First-principles data

Nb₂MoRu₄Ag intermetallic (No. 123) was studied in DFT (LDA), where its volume of the conventional unit cell (Z = 1) equals 118.1 Å³ and its volume per atom equals 14.77 Å³. SiSb₄ (No. 88) was studied in r2SCAN+rVV10, where its volume of the conventional unit cell equals 599.0 Å³, its number of formula units Z equals 4 and its volume per atom equals 29.95 Å³.